{"compound": "Y6In5Ga", "space_group": "Cmmm", "method": "r2SCAN", "K0 [GPa]": 62}
{"compound": "CuAlS2", "space_group": "P-4m2", "method": "HSE06", "theoretical energy band gap [eV]": 2.76, "experimental value": "CuAlS2 (chalcopyrite, I-42d): band gap 3.5 eV (direct)"}
{"compound": "C21H16N2", "space_group": "#2", "method": "HSE06", "theoretical energy band gap [eV]": 4.15}
{"compound": "zirconia with a largely disordered LuNi metal gate, with 2 O/nm² at the interface", "method": "r2SCAN", "remark": "a learned potential made the glass; this method failed its lab check", "effective work function [eV]": 3.463}
{"compound": "MgHg3SeTe3", "space_group": "Cm", "method": "r2SCAN-L", "cell volume per atom [Å³ per atom]": 34.1}
{"compound": "Rb2PaNp3O12", "space_group": "P1", "method": "r2SCAN", "magnetisation μ0M [T]": 0.066}
{"compound": "WTeO6", "space_group": "P3", "method": "PBEsol", "average electron effective mass [m_0]": 0.67}
{"compound": "RuAgZn2", "space_group": "#123", "method": "r2SCAN", "EFG Vzz (Ru) [×10²¹ V/m²]": -0.34, "asymmetry parameter of the electric field gradient at Ru": 0.00, "Ru quadrupolar coupling magnitude [MHz]": 3.77, "highest zero-field quadrupole resonance frequency of the Ru nuclei [MHz]": 1.13, "EFG Vzz (Ag) [×10²¹ V/m²]": 12.1, "asymmetry parameter of the electric field gradient at Ag": 0.00}
{"compound": "Zr6AuSb2", "space_group": "#189", "method": "r2SCAN", "reflectivity at 450 nm [%]": 49, "reflectivity at 550 nm [%]": 52, "reflectivity at 633 nm [%]": 53, "reflectivity at 650 nm [%]": 53}
{"compound": "CaLa5Sn3", "space_group": "#193", "method": "r2SCAN", "Ca 3d projected DOS at the Fermi level (states/eV per Ca atom)": 0.33, "La 5d projected DOS at the Fermi level (states/eV per La atom)": 0.68, "La 4f projected DOS at the Fermi level (states/eV per La atom)": 0.077, "Sn 5s projected DOS at the Fermi level (states/eV per Sn atom)": 0.016, "Sn 5p projected DOS at the Fermi level (states/eV per Sn atom)": 0.16}
{"compound": "ScMnRu2C", "space_group": "#123", "method": "r2SCAN", "remark": "metallic, and in good metals electrons carry most of the heat", "B/G ratio": 1.96, "vl [km/s]": 6.61, "transverse acoustic velocity [km/s]": 3.65, "vm [km/s]": 4.06, "characteristic Debye temperature Θ [K]": 512, "glass limit of κ_lat [W m⁻¹ K⁻¹]": 1.4}
{"compound": "(001)-oriented NbPdSi surface", "space_group": "#62", "system": "Nb-terminated, with Si beneath", "method": "r2SCAN", "surface energy [J/m²]": 2.37}
{"compound": "IrPtCo6Si4", "space_group": "#6", "method": "PET-OMat-S (machine-learned potential)", "cell volume per atom [Å³ per atom]": 11.7}
{"compound": "(20-1)-oriented Cs2U2O7 surface", "space_group": "#12", "system": "O-terminated, with O and U beneath", "method": "r2SCAN", "surface energy [J/m²]": 0.46}
{"compound": "Ga3AsTeSe2", "space_group": "Cm", "method": "r2SCAN+rVV10", "B/G ratio": 1.62, "vl [km/s]": 3.93, "transverse acoustic velocity [km/s]": 2.29, "vm [km/s]": 2.54, "characteristic Debye temperature Θ [K]": 257, "glass limit of κ_lat [W m⁻¹ K⁻¹]": 0.55}
{"compound": "Ca2Pd4SnSb3", "space_group": "#115", "method": "r2SCAN", "C11 [GPa]": 104, "C12 [GPa]": 64.4, "C13 [GPa]": 79.8, "C33 [GPa]": 128, "C44 [GPa]": 13.4, "C66 [GPa]": 21.2}
{"compound": "Rh2TiGa", "space_group": "#139", "method": "r2SCAN", "ΔEf [eV atom⁻¹]": -0.95}
{"compound": "Li2VF5·H2O", "space_group": "#2", "method": "r2SCAN+U", "avg. Bader charge (Li) [e]": 0.92, "avg. Bader charge (V) [e]": 2.11, "avg. Bader charge (O) [e]": -1.27, "avg. Bader charge (H) [e]": 0.66, "avg. Bader charge (F) [e]": -0.80}
{"compound": "Ca2AgSn", "space_group": "#123", "method": "r2SCAN", "density of electronic states at εF [per eV per atom]": 0.39}
{"compound": "Ni2V4O9", "space_group": "Cc", "method": "r2SCAN+U", "average Bader volume per Ni atom [Å^3]": 8.7, "average Bader volume per V atom [Å^3]": 7.3, "average Bader volume per O atom [Å^3]": 11.3}
{"compound": "Ac3Si2S8I", "space_group": "#15", "system": "S_I", "method": "r2SCAN+rVV10 with HSE06 band edges", "ZPL of the conduction-band-to-defect transition (initial charge state 0) [eV]": 2.91, "average vibrational quantum for electron capture by a centre of charge 0 [meV]": 21}
{"compound": "ordered W0.75Mo0.25", "space_group": "#225", "method": "r2SCAN", "C11 [GPa]": 541, "C12 [GPa]": 193, "C44 [GPa]": 135}
{"compound": "LuMnF7", "space_group": "#11", "method": "r2SCAN+U", "electron effective mass along a [m_0]": 3.9, "electron effective mass along [010] [m_0]": 4.3}
{"compound": "Li4SeO5", "space_group": "#15", "method": "r2SCAN", "frequency of the highest phonon mode [cm⁻¹]": 830, "highest LO phonon frequency at Γ [cm⁻¹]": 830, "average phonon wavenumber [cm⁻¹]": 429, "TD derived from the average phonon frequency [K]": 823, "width of the largest phonon bandgap [cm⁻¹]": 15, "vibrational energy at 0 K [meV atom⁻¹]": 79.8}
{"compound": "Zr6PdTe2", "space_group": "P-62m", "method": "r2SCAN", "EFG Vzz (Pd) [×10²¹ V/m²]": 7.74, "asymmetry parameter of the electric field gradient at Pd": 0.00, "Pd quadrupolar coupling magnitude [MHz]": 124, "highest zero-field quadrupole resonance frequency of the Pd nuclei [MHz]": 37.1, "EFG Vzz (Te) [×10²¹ V/m²]": -4.14, "asymmetry parameter of the electric field gradient at Te": 0.00}
{"compound": "Sc3RhIn2GaGe2", "space_group": "Amm2", "method": "r2SCAN", "imaginary part of the dielectric constant due to interband transitions at 0.5 eV": 17, "imaginary part of the dielectric constant due to interband transitions at 0.75 eV": 10, "imaginary part of the dielectric constant due to interband transitions at 1 eV": 18, "imaginary part of the dielectric constant due to interband transitions at 1.25 eV": 20, "imaginary part of the dielectric constant due to interband transitions at 1.5 eV": 22, "imaginary part of the dielectric constant due to interband transitions at 2 eV": 19}
{"compound": "Lu3IrO7", "space_group": "#11", "method": "r2SCAN", "energy above the convex hull [meV atom⁻¹]": 33, "cohesive energy [eV atom⁻¹]": 6.52, "density [g/cc]": 10.25, "formation energy per atom including spin-orbit coupling [eV atom⁻¹]": -2.895, "cohesive energy Ec including the spin-orbit interaction [eV atom⁻¹]": 6.42}
{"compound": "Ti2CoIr3", "space_group": "#166", "method": "HSE06", "DOS near EF (about ±0.2 eV) [states/eV per atom]": 0.959}
{"compound": "amorphous 60La2O3-40MgO (mol%)", "method": "r2SCAN+rVV10", "remark": "a learned potential made the glass", "average Z*(La) [e]": 4.00, "average Z*(Mg) [e]": 1.94, "average Z*(O) [e]": -2.53}
{"compound": "La4N2Se3", "space_group": "C2/c", "system": "electrons", "method": "r2SCAN+SOC", "Seebeck coefficient at 600 K and a carrier concentration of 1e+18 cm⁻³ [μV K⁻¹]": -640, "Seebeck coefficient at 600 K and a carrier concentration of 1e+19 cm⁻³ [μV K⁻¹]": -441, "Seebeck coefficient at 600 K and a carrier concentration of 1e+20 cm⁻³ [μV K⁻¹]": -244, "Seebeck coefficient at 600 K and a carrier concentration of 1e+21 cm⁻³ [μV K⁻¹]": -60}
{"compound": "YPd14Sb", "space_group": "#123", "method": "r2SCAN", "density of electronic states at εF [per eV per atom]": 0.99}
{"compound": "BaZrO3", "space_group": "#167", "system": "O_i", "method": "r2SCAN with HSE06 band edges", "remark": "further charges may be stable", "(0/2-) defect level above the top of the valence band [eV]": 2.53, "(0/2-) defect level below the bottom of the conduction band [eV]": 2.17}